DFT results

| Crystal | Symmetry | Functional | Result |
|---|---|---|---|
| tetragonal B2W3 | P4/mbm | r²SCAN | volume of the conventional unit cell 114.6 Å³; number of atoms in the cell 10 |
| B2 MoTa | - | GGA-PBE | volume of the conventional unit cell 33.68 Å³; number of formula units Z 1; volume per atom 16.84 Å³ |